{"formula": "hexagonal La2O3", "sg": "P-3m1", "case": "Y on La's site next to a vacancy of O", "xc": "DFT-HSE06", "metastable E(0/-) - E_VBM [eV]": 5.08, "metastable E_CBM - E(0/-) [eV]": 0.23, "metastable E(-/2-) - E_VBM [eV]": 5.09, "metastable E_CBM - E(-/2-) [eV]": 0.22}
{"formula": "wurtzite GaN", "sg": "P63mc", "case": "F on N's site next to Mn on Ga's site", "xc": "DFT-r2SCAN", "metastable E(0/-) - E_VBM [eV]": 2.35}
{"formula": "beta-gallia", "sg": "C2/m, No. 12", "case": "C atom occupying an O lattice site", "xc": "PBE0", "metastable E(4+/3+) - E_VBM [eV]": 2.84, "metastable E(3+/2+) - E_VBM [eV]": 2.58, "metastable E(2+/+) - E_VBM [eV]": 3.03, "metastable E(+/0) - E_VBM [eV]": 2.29}
{"formula": "anatase (titania)", "case": "complex of a Ti vacancy defect and a Nb atom occupying a Ti lattice site", "xc": "DFT-HSE06", "remark": "the host may rearrange around Nb_Ti–v_Ti(0)", "metastable E(0/-) - E_VBM [eV]": 1.96, "metastable E_CBM - E(0/-) [eV]": 1.68}
{"formula": "m-hafnium dioxide", "case": "complex of a Hf vacancy defect and a F atom occupying an O lattice site", "xc": "DFT-HSE06", "metastable E(2-/3-) - E_VBM [eV]": 1.71, "metastable E_CBM - E(2-/3-) [eV]": 3.97}
{"formula": "monoclinic ZrO2", "sg": "P21/c", "case": "interstitial F next to interstitial H", "xc": "DFT-HSE06", "remark": "F_i–H_i can rearrange into a lower defect", "metastable E(0/-) - E_VBM [eV]": 5.09, "metastable E_CBM - E(0/-) [eV]": 0.12, "metastable E(-/2-) - E_VBM [eV]": 3.63, "metastable E_CBM - E(-/2-) [eV]": 1.58}
{"formula": "MgO", "sg": "Fm-3m", "case": "B on Mg's site next to N on O's site", "xc": "DFT-HSE06", "metastable E(3+/2+) - E_VBM [eV]": 1.84, "metastable E_CBM - E(3+/2+) [eV]": 4.71, "metastable E(2+/+) - E_VBM [eV]": 1.05, "metastable E_CBM - E(2+/+) [eV]": 5.49, "metastable E(+/0) - E_VBM [eV]": 1.14, "metastable E_CBM - E(+/0) [eV]": 5.40}
{"formula": "α-Al2O3", "sg": "R-3c", "case": "C on Al's site next to Zn on Al's site", "xc": "DFT-r2SCAN", "remark": "C_Al–Zn_Al(-3) has rearranged away from the named sites; the host may rearrange around C_Al–Zn_Al(-3)", "metastable E(3-/4-) - E_VBM [eV]": 6.04}
{"formula": "beta-trisilicon tetranitride", "case": "complex of interstitial H and a C atom occupying a N lattice site", "xc": "DFT-r2SCAN", "metastable E(-/2-) - E_VBM [eV]": 2.80}
{"formula": "3C-carborundum", "case": "complex of interstitial H and a C vacancy defect", "xc": "DFT-r2SCAN", "remark": "the atom fills the vacancy", "metastable E(3+/2+) - E_VBM [eV]": 0.52}
{"formula": "hafnon (hafnium orthosilicate)", "case": "complex of a Hf vacancy defect and a Si-on-Hf antisite defect", "xc": "DFT-r2SCAN", "metastable E(2-/3-) - E_VBM [eV]": 0.92}
{"formula": "HfZrO4", "sg": "Pc", "case": "Al on Hf's site next to Si on Hf's site, an ordered alloy", "xc": "DFT-r2SCAN", "metastable E(-/2-) - E_VBM [eV]": 4.56}
{"formula": "bixbyite indium sesquioxide", "sg": "Ia-3, No. 206", "case": "complex of a Zr atom occupying an In lattice site and a C atom occupying an O lattice site", "xc": "DFT-r2SCAN", "remark": "the host may rearrange around C_O–Zr_In(+5); C_O–Zr_In(+5) may not be converged", "metastable E(6+/5+) - E_VBM [eV]": -0.11, "metastable E(5+/4+) - E_VBM [eV]": 1.12}
{"formula": "cubic boron monoarsenide", "sg": "F-43m, No. 216", "case": "complex of a C atom occupying an As lattice site and a C atom occupying an As lattice site", "xc": "DFT-r2SCAN", "metastable E(0/-) - E_VBM [eV]": 0.26, "metastable E(-/2-) - E_VBM [eV]": 0.11}
{"formula": "zinc-blende Si0.5Ge0.5", "case": "complex of interstitial F and a P atom occupying a Si lattice site, compositionally ordered alloy", "xc": "DFT-HSE06", "remark": "P_Si–F_i(+2) can rearrange into a lower defect", "metastable E(2+/+) - E_VBM [eV]": 0.34, "metastable E_CBM - E(2+/+) [eV]": 0.76}
{"formula": "cubic carbon", "sg": "Fd-3m, No. 227", "case": "complex of a S substitutional and a Mg substitutional", "xc": "DFT-HSE06", "metastable E(0/-) - E_VBM [eV]": 5.25, "metastable E_CBM - E(0/-) [eV]": 0.06, "metastable E(-/2-) - E_VBM [eV]": 5.24, "metastable E_CBM - E(-/2-) [eV]": 0.07}
{"formula": "alpha-quartz germanium oxide", "sg": "P3_121, No. 152", "case": "complex of interstitial H and a Hf atom occupying a Ge lattice site", "xc": "DFT-r2SCAN", "metastable E(+/0) - E_VBM [eV]": 4.35}
{"formula": "wurtzite ZnO", "sg": "P63mc", "case": "N on O's site next to N on O's site", "xc": "DFT-r2SCAN", "metastable E(2+/+) - E_VBM [eV]": 0.87, "metastable E(+/0) - E_VBM [eV]": 1.01, "metastable E(0/-) - E_VBM [eV]": 0.40}
{"formula": "indium(III) phosphide", "case": "complex of an In vacancy defect and a C atom occupying a P lattice site", "xc": "DFT-HSE06", "remark": "C_P–v_In(+1) can rearrange into a lower defect; C_P–v_In can rearrange into a lower defect", "metastable E(2+/+) - E_VBM [eV]": 0.07, "metastable E_CBM - E(2+/+) [eV]": 1.28}
{"formula": "cubic yttrium(III) oxide", "sg": "Ia-3, No. 206", "case": "complex of a Si atom occupying an Y lattice site and a Si atom occupying an Y lattice site", "xc": "DFT-r2SCAN", "metastable E(2+/+) - E_VBM [eV]": 3.92}
{"formula": "alpha-quartz SiO2", "sg": "P3221", "case": "Hf on Si's site next to interstitial H", "xc": "DFT-HSE06", "metastable E(+/0) - E_VBM [eV]": 5.70, "metastable E_CBM - E(+/0) [eV]": 2.09, "metastable E(0/-) - E_VBM [eV]": 4.04, "metastable E_CBM - E(0/-) [eV]": 3.74}
{"formula": "zinc-blende GaAs", "sg": "F-43m", "case": "S on As's site next to Se on As's site", "xc": "DFT-r2SCAN", "remark": "the host may rearrange around S_As–Se_As(0)", "metastable E(+/0) - E_VBM [eV]": 0.52}